Within r²SCAN with HSE06 band edges, Li on Mg's site in Mg2CdS3 (Fdd2) (site 8a at 0 0 0.5) is found to have a 0–0 transition energy for electron capture starting from charge state 0 of 2.56 eV, a Franck–Condon shift for electron capture at charge 0 of 0.80 eV, a mean phonon energy E_ph for capture of an electron by the 0 charge state of 29 meV, a lower-bound Huang-Rhys factor for capture of an electron by the defect with charge 0 of 27.6, a classical CC-diagram barrier to nonradiative electron trapping by a defect of charge 0 of 0.97 eV and a photoluminescence peak energy for radiative recombination of a conduction-band electron with the defect in charge state 0 of 1.76 eV. The point defect V_S in Ga₄CdP₄S (#160) was studied in r²SCAN with HSE06 band edges (remark: further charges may be stable), where its ZPL (h⁺ capture at q = -1) equals 1.46 eV, its reorganisation energy λ for hole capture by a centre of charge -1 equals 0.16 eV, its ⟨ħω⟩ (h⁺ capture, initial q = -1) equals 30 meV, its lower bound to the Huang-Rhys S factor for hole capture at a centre in charge state -1 equals 5.3, its classical barrier for nonradiative hole capture in charge state -1 equals 2.68 eV and its emission maximum assuming radiative hole capture by a center of charge -1 equals 1.30 eV.